{"formula": "Sc5ZnIn3", "sg": "P63/mcm, no. 193", "xc": "r2SCAN", "imaginary part of the interband dielectric function at 3 eV": 8.8, "imaginary part of the interband dielectric function at 5 eV": 11}
{"formula": "Sr2Ag3Au", "sg": "Fmmm, no. 69", "xc": "r2SCAN", "imaginary part of the interband dielectric function at 3 eV": 5.7, "imaginary part of the interband dielectric function at 5 eV": 3.8}
{"formula": "pyrite-type CuS2", "xc": "r2SCAN+rVV10", "imaginary part of the interband dielectric function at 3 eV": 6.5, "imaginary part of the interband dielectric function at 5 eV": 3.7}
{"formula": "Zr2RhZn2In6", "sg": "P4/mmm", "xc": "r2SCAN", "imaginary part of the interband dielectric function at 0.5 eV": 20, "imaginary part of the interband dielectric function at 0.75 eV": 23, "imaginary part of the interband dielectric function at 1 eV": 30, "imaginary part of the interband dielectric function at 1.25 eV": 22, "imaginary part of the interband dielectric function at 1.5 eV": 22, "imaginary part of the interband dielectric function at 2 eV": 23}
{"formula": "YPdSb2", "sg": "P4/nmm, no. 129", "xc": "r2SCAN", "imaginary part of the interband dielectric function at 3 eV": 12, "imaginary part of the interband dielectric function at 5 eV": 7.1}
{"formula": "Ca2Rh5SiB2", "sg": "P4/mbm, no. 127", "xc": "r2SCAN", "imaginary part of the interband dielectric function at 0.5 eV": 59, "imaginary part of the interband dielectric function at 0.75 eV": 31, "imaginary part of the interband dielectric function at 1 eV": 20, "imaginary part of the interband dielectric function at 1.25 eV": 17, "imaginary part of the interband dielectric function at 1.5 eV": 16, "imaginary part of the interband dielectric function at 2 eV": 16}
{"formula": "PuOs2", "sg": "Fd-3m, no. 227", "xc": "r2SCAN", "imaginary part of the interband dielectric function at 0.5 eV": 101, "imaginary part of the interband dielectric function at 0.75 eV": 84, "imaginary part of the interband dielectric function at 1 eV": 60, "imaginary part of the interband dielectric function at 1.25 eV": 50, "imaginary part of the interband dielectric function at 1.5 eV": 48, "imaginary part of the interband dielectric function at 2 eV": 34}
{"formula": "La6SbS5", "sg": "C2/m, no. 12", "xc": "r2SCAN+rVV10", "imaginary part of the interband dielectric function at 3 eV": 3.9, "imaginary part of the interband dielectric function at 5 eV": 4.9}
{"formula": "Ni2GeP", "sg": "Pbcm", "xc": "r2SCAN", "imaginary part of the interband dielectric function at 3 eV": 8.9, "imaginary part of the interband dielectric function at 5 eV": 12}
{"formula": "Sc2Nb3Si4", "sg": "P21/c", "xc": "r2SCAN", "imaginary part of the interband dielectric function at 0.5 eV": 47, "imaginary part of the interband dielectric function at 0.75 eV": 32, "imaginary part of the interband dielectric function at 1 eV": 32, "imaginary part of the interband dielectric function at 1.25 eV": 31, "imaginary part of the interband dielectric function at 1.5 eV": 24, "imaginary part of the interband dielectric function at 2 eV": 19}
{"formula": "SrAgTe2", "sg": "I4/mmm, no. 139", "xc": "r2SCAN+rVV10", "imaginary part of the interband dielectric function at 0.5 eV": 0.47, "imaginary part of the interband dielectric function at 0.75 eV": 2.7, "imaginary part of the interband dielectric function at 1 eV": 4.6, "imaginary part of the interband dielectric function at 1.25 eV": 2.3, "imaginary part of the interband dielectric function at 1.5 eV": 1.6, "imaginary part of the interband dielectric function at 2 eV": 1.5}
{"formula": "BaCu2Zn", "sg": "R3m, no. 160", "xc": "r2SCAN", "imaginary part of the interband dielectric function at 0.5 eV": 44, "imaginary part of the interband dielectric function at 0.75 eV": 47, "imaginary part of the interband dielectric function at 1 eV": 25, "imaginary part of the interband dielectric function at 1.25 eV": 20, "imaginary part of the interband dielectric function at 1.5 eV": 13, "imaginary part of the interband dielectric function at 2 eV": 11}